Crystal	Symmetry	Theory	Remark	Result
NbMo2	Cmcm	GGA-PBEsol	-	unit-cell volume (Z = 4) 191.9 Å³; volume per atom 15.99 Å³
Ag2SnCl6	R-3	r²SCAN	doubtful: two programs disagree under PBEsol	volume of the unit cell (hexagonal axes) 698.6 Å³; number of formula units Z 3
Ba<sub>2</sub>Mg<sub>2</sub>CuP<sub>3</sub>	P6<sub>3</sub>/mmc	r2SCAN+rVV10	-	unit-cell volume (16 atoms) 386.4 Å³
Li<sub>4</sub>FeOsO<sub>6</sub>	C2	PBE+U	-	unit cell volume (24 atoms) 223.0 Å³
Ni3Zn3Ga2	Pmmm	r²SCAN	-	cell volume V (8 atoms) 98.99 Å³; volume per atom 12.37 Å³
Li<sub>2</sub>SrSbH	Cmcm	r²SCAN	-	cell volume (Z = 4) 401.0 Å³
LuRuB	P-62m	GGA-PBEsol	-	unit cell volume 123.2 Å³; number of formula units Z 3
tetragonal BaPbO3	I4/mcm	LAK	-	unit cell volume 326.7 Å³; number of formula units Z 4; volume per atom 16.33 Å³
K<sub>4</sub>In<sub>3</sub>AlP<sub>4</sub>	Pm	r2SCAN+rVV10	-	unit cell volume 332.8 Å³; number of atoms in the cell 12; volume per atom 27.73 Å³
W<sub>2</sub>OsB<sub>2</sub>	Pnnm	r²SCAN	-	conventional cell volume (Z = 4) 223.2 Å³
BaCaPt2Ga2	P-3m1	SevenNet-l3i5 (machine-learned potential)	-	unit cell volume (6 atoms) 145.8 Å³
FrZnH<sub>3</sub>	P2<sub>1</sub>/c	r²SCAN	-	unit cell volume (20 atoms) 422.0 Å³; volume per atom 21.10 Å³
PbFCl-type LaSF	-	r²SCAN	-	cell volume V (6 atoms) 114.2 Å³
PbCl<sub>2</sub>	Fm-3m	GGA-PBEsol	-	conventional cell volume 331.7 Å³; number of atoms in the cell 12
InAsSe	P2<sub>1</sub>/m	r2SCAN+rVV10	-	unit cell volume 326.0 Å³; number of atoms in the cell 12; volume per atom 27.17 Å³
WC-type TaC	P-6m2	PET-OMat-S (machine-learned potential)	-	cell volume V 23.22 Å³; number of atoms in the cell 2
CsBaCl<sub>3</sub>	Cmcm	r2SCAN+rVV10	-	unit cell volume (Z = 4) 732.2 Å³; volume per atom 36.61 Å³
Li<sub>2</sub>CrOF<sub>5</sub>	Cm	r²SCAN	-	volume of the unit cell 199.9 Å³; number of atoms in the cell 18
W<sub>2</sub>AlNi	Pmm2	MACE-MPA-0 (machine-learned potential)	-	cell volume V 56.76 Å³; number of formula units Z 1; volume per atom 14.19 Å³
Al<sub>3</sub>GaP<sub>4</sub>	Pm	GFN1-xTB (tight binding)	-	unit-cell volume 173.4 Å³; number of formula units Z 1
MgVN2	R-3m	MS1	-	volume of the unit cell (hexagonal axes, Z = 3) 109.8 Å³
CsVN2	Fd-3m	LDA	-	conventional cell volume 559.2 Å³; number of formula units Z 8; volume per atom 17.48 Å³
Th<sub>4</sub>Pa<sub>3</sub>Ru<sub>3</sub>	P6<sub>3</sub>mc	r²SCAN	-	unit cell volume (Z = 2) 507.2 Å³
Zr<sub>5</sub>FePt<sub>2</sub>	Pbam	PET-OMat-S (machine-learned potential)	-	volume of the unit cell (16 atoms) 317.0 Å³